Calculated properties

According to r2SCAN+rVV10, C₁₉H₁₃Cl₂NO₂S in P1̄ has a unit cell volume (Z = 2) of 829.2 Å³.